Hf2AlN MAX phase (space group P63/mmc), spin-orbit: if heavy by Ziman's formula (on r2SCAN's electron-phonon coupling, with PBEsol's spin-orbit correction) => r2SCAN phonon-limited temperature coefficient of resistivity α at room temperature with any correction for spin-orbit coupling 0.400 % per K
Ta2Mo2C3 (space group C2/m, No. 12) by Ziman's formula (on r2SCAN's electron-phonon coupling, with PBEsol's spin-orbit correction) => r2SCAN phonon-limited temperature coefficient of resistivity α at room temperature with any correction for spin-orbit coupling 0.398 % per K
HfSi2 (hafnium disilicide) (space group Fddd, No. 70), spin-orbit: if heavy by Ziman's formula (on r2SCAN's electron-phonon coupling, with PBEsol's spin-orbit correction) => r2SCAN phonon-limited temperature coefficient of resistivity α at room temperature with any correction for spin-orbit coupling 0.393 % per K
Hf2N (space group P-3m1), spin-orbit: if heavy by Ziman's formula (on r2SCAN's electron-phonon coupling, with PBEsol's spin-orbit correction) => r2SCAN phonon-limited temperature coefficient of resistivity α at room temperature with any correction for spin-orbit coupling 0.390 % per K